Pd4Sr3Si2 in C2/m by DFT (r2SCAN) => 4d-projected local density of states at the Fermi level per eV per strontium atom 0.38, 4d-projected local density of states at the Fermi level per eV per palladium atom 0.24, 3p-projected local density of states at the Fermi level per eV per silicon atom 0.72
211 MAX phase AlTa2C by DFT (r2SCAN) => 5d-projected local density of states at the Fermi level per eV per tantalum atom 0.53, 3p-projected local density of states at the Fermi level per eV per aluminum atom 0.080, 2p-projected local density of states at the Fermi level per eV per carbon atom 0.066
Zn2Au4AgCu in R-3m by DFT (r2SCAN) => 3d-projected local density of states at the Fermi level per eV per copper atom 0.098, 4d-projected local density of states at the Fermi level per eV per silver atom 0.048, 5d-projected local density of states at the Fermi level per eV per gold atom 0.061, 3d-projected local density of states at the Fermi level per eV per zinc atom 0.005
LaAgIn in P-62m by DFT (r2SCAN) => 5d-projected local density of states at the Fermi level per eV per lanthanum atom 0.86, 4f-projected local density of states at the Fermi level per eV per lanthanum atom 0.074, 4d-projected local density of states at the Fermi level per eV per silver atom 0.045, 5s-projected local density of states at the Fermi level per eV per indium atom 0.024, 5p-projected local density of states at the Fermi level per eV per indium atom 0.45
Bi3AsTe2 in C2/c by r2SCAN+rVV10 => 6s-projected local density of states at the Fermi level per eV per bismuth atom 0.010, 6p-projected local density of states at the Fermi level per eV per bismuth atom 0.70, 4s-projected local density of states at the Fermi level per eV per arsenic atom 0.081, 4p-projected local density of states at the Fermi level per eV per arsenic atom 0.10, 5s-projected local density of states at the Fermi level per eV per tellurium atom 0.047, 5p-projected local density of states at the Fermi level per eV per tellurium atom 0.17
Al2CuTi in P4/mmm by DFT (r2SCAN) => 3d-projected local density of states at the Fermi level per eV per titanium atom 1.26, 3d-projected local density of states at the Fermi level per eV per copper atom 0.077, 3p-projected local density of states at the Fermi level per eV per aluminum atom 0.21
Sc2Ru3Ga3 in Pmmm by DFT (r2SCAN) => 3d-projected local density of states at the Fermi level per eV per scandium atom 0.37, 4d-projected local density of states at the Fermi level per eV per ruthenium atom 0.62, 4s-projected local density of states at the Fermi level per eV per gallium atom 0.059, 4p-projected local density of states at the Fermi level per eV per gallium atom 0.22
PaSe5 in Cmcm by r2SCAN+rVV10 => 6d-projected local density of states at the Fermi level per eV per protactinium atom 0.032, 5f-projected local density of states at the Fermi level per eV per protactinium atom 0.19, 4p-projected local density of states at the Fermi level per eV per selenium atom 0.071
BiAuAg2 in P4/mmm by DFT (r2SCAN) => 4d-projected local density of states at the Fermi level per eV per silver atom 0.046, 5d-projected local density of states at the Fermi level per eV per gold atom 0.071, 6s-projected local density of states at the Fermi level per eV per bismuth atom 0.027, 6p-projected local density of states at the Fermi level per eV per bismuth atom 0.56
In2Au2SrBa in P-3m1 by DFT (r2SCAN) => 5d-projected local density of states at the Fermi level per eV per barium atom 0.70, 4d-projected local density of states at the Fermi level per eV per strontium atom 0.57, 5d-projected local density of states at the Fermi level per eV per gold atom 0.11, 5s-projected local density of states at the Fermi level per eV per indium atom 0.034, 5p-projected local density of states at the Fermi level per eV per indium atom 1.41
PtPd5As in P4/mmm by DFT (r2SCAN) => 4d-projected local density of states at the Fermi level per eV per palladium atom 0.43, 5d-projected local density of states at the Fermi level per eV per platinum atom 0.68, 4s-projected local density of states at the Fermi level per eV per arsenic atom 0.083, 4p-projected local density of states at the Fermi level per eV per arsenic atom 0.38
In2AsSe in P4/mmm by DFT (r2SCAN) => 5s-projected local density of states at the Fermi level per eV per indium atom 0.17, 5p-projected local density of states at the Fermi level per eV per indium atom 0.096, 4s-projected local density of states at the Fermi level per eV per arsenic atom 0.018, 4p-projected local density of states at the Fermi level per eV per arsenic atom 0.14, 4p-projected local density of states at the Fermi level per eV per selenium atom 0.14